We ran r²SCAN+rVV10 on AuSb2Xe2F12 [No. 2] and found that its constant-volume heat capacity at 50 K is 131 J/(mol K), its constant-volume heat capacity at 100 K is 218 J/(mol K), its constant-volume heat capacity at 200 K is 309 J/(mol K), its constant-volume heat capacity at 298 K is 355 J/(mol K), its constant-volume heat capacity at 600 K is 403 J/(mol K) and its constant-volume heat capacity at 1000 K is 416 J/(mol K).
When Mg5In2 [No. 72] is calculated with r2SCAN, the constant-volume heat capacity at 50 K is 58.1 J/(mol K), the constant-volume heat capacity at 100 K is 117.6 J/(mol K), the constant-volume heat capacity at 200 K is 156.1 J/(mol K), the constant-volume heat capacity at 298 K is 165.9 J/(mol K), the constant-volume heat capacity at 600 K is 172.2 J/(mol K) and the constant-volume heat capacity at 1000 K is 173.6 J/(mol K).
We ran r2SCAN on type-II clathrate germanium (Ge) and found that its constant-volume heat capacity at 50 K is 6.3 J/(mol K), its constant-volume heat capacity at 100 K is 14.2 J/(mol K), its constant-volume heat capacity at 200 K is 21.0 J/(mol K), its constant-volume heat capacity at 298 K is 23.0 J/(mol K), its constant-volume heat capacity at 600 K is 24.4 J/(mol K) and its constant-volume heat capacity at 1000 K is 24.8 J/(mol K). Experiment gives Ge (diamond, Fd-3m) a heat capacity of 22.5 J/(mol K) (273 to 373 K).
We ran r2SCAN on Cu2ZnSiTe2S2 [Fmm2] and found that its constant-volume heat capacity at 50 K is 64.0 J/(mol K), its constant-volume heat capacity at 100 K is 120.8 J/(mol K), its constant-volume heat capacity at 200 K is 168.0 J/(mol K), its constant-volume heat capacity at 298 K is 184.0 J/(mol K), its constant-volume heat capacity at 600 K is 195.2 J/(mol K) and its constant-volume heat capacity at 1000 K is 197.6 J/(mol K).
When Ba2MgMoO6 [Fm-3m] is calculated with r2SCAN, the constant-volume heat capacity at 50 K is 35 J/(mol K), the constant-volume heat capacity at 100 K is 90 J/(mol K), the constant-volume heat capacity at 200 K is 163 J/(mol K), the constant-volume heat capacity at 298 K is 199 J/(mol K), the constant-volume heat capacity at 600 K is 234 J/(mol K) and the constant-volume heat capacity at 1000 K is 244 J/(mol K).
We ran r²SCAN+U on MgNiSnO4 [No. 74] and found that its constant-volume heat capacity at 50 K is 12.6 J/(mol K), its constant-volume heat capacity at 100 K is 43.4 J/(mol K), its constant-volume heat capacity at 200 K is 100.8 J/(mol K), its constant-volume heat capacity at 298 K is 131.6 J/(mol K), its constant-volume heat capacity at 600 K is 161.7 J/(mol K) and its constant-volume heat capacity at 1000 K is 170.1 J/(mol K).
We ran r2SCAN on Sr2NbWN5 [No. 36] and found that its constant-volume heat capacity at 50 K is 36.9 J/(mol K), its constant-volume heat capacity at 100 K is 83.7 J/(mol K), its constant-volume heat capacity at 200 K is 140.4 J/(mol K), its constant-volume heat capacity at 298 K is 171.9 J/(mol K), its constant-volume heat capacity at 600 K is 207.0 J/(mol K) and its constant-volume heat capacity at 1000 K is 217.8 J/(mol K).
We ran r²SCAN+rVV10 on wurtz-stannite AgCd2GaSe4 [No. 31] and found that its constant-volume heat capacity at 50 K is 85.6 J/(mol K), its constant-volume heat capacity at 100 K is 144.8 J/(mol K), its constant-volume heat capacity at 200 K is 181.6 J/(mol K), its constant-volume heat capacity at 298 K is 191.2 J/(mol K), its constant-volume heat capacity at 600 K is 197.6 J/(mol K) and its constant-volume heat capacity at 1000 K is 198.4 J/(mol K).
When TbPS [Pnma] is calculated with r2SCAN, the constant-volume heat capacity at 50 K is 15.9 J/(mol K), the constant-volume heat capacity at 100 K is 38.4 J/(mol K), the constant-volume heat capacity at 200 K is 60.6 J/(mol K), the constant-volume heat capacity at 298 K is 67.5 J/(mol K), the constant-volume heat capacity at 600 K is 72.9 J/(mol K) and the constant-volume heat capacity at 1000 K is 74.1 J/(mol K).
We ran r²SCAN+rVV10 on ordered Ba0.25Sr0.5Ca0.25Se [No. 10] and found that its constant-volume heat capacity at 50 K is 21.6 J/(mol K), its constant-volume heat capacity at 100 K is 38.8 J/(mol K), its constant-volume heat capacity at 200 K is 46.6 J/(mol K), its constant-volume heat capacity at 298 K is 48.4 J/(mol K), its constant-volume heat capacity at 600 K is 49.6 J/(mol K) and its constant-volume heat capacity at 1000 K is 49.8 J/(mol K).
When fluoride garnet Na1.5Li1.5InF6 is calculated with r2SCAN, the constant-volume heat capacity at 50 K is 43 J/(mol K), the constant-volume heat capacity at 100 K is 107 J/(mol K), the constant-volume heat capacity at 200 K is 179 J/(mol K), the constant-volume heat capacity at 298 K is 210 J/(mol K), the constant-volume heat capacity at 600 K is 238 J/(mol K) and the constant-volume heat capacity at 1000 K is 245 J/(mol K).
When RbSmS2 [No. 166] is calculated with r²SCAN+rVV10, the constant-volume heat capacity at 50 K is 34.4 J/(mol K), the constant-volume heat capacity at 100 K is 66.0 J/(mol K), the constant-volume heat capacity at 200 K is 88.4 J/(mol K), the constant-volume heat capacity at 298 K is 94.4 J/(mol K), the constant-volume heat capacity at 600 K is 98.4 J/(mol K) and the constant-volume heat capacity at 1000 K is 99.2 J/(mol K).